First-principles data

* rhombohedral CeRbSe2 (R-3m): r²SCAN+rVV10 and HSE06 frequency of the strongest IR mode 128 1/cm, integrated molar absorption coefficient of the strongest IR band 629 km/mol, IR intensity summed over all modes 765 km/mol, highest LO frequency of the IR-active modes 200 1/cm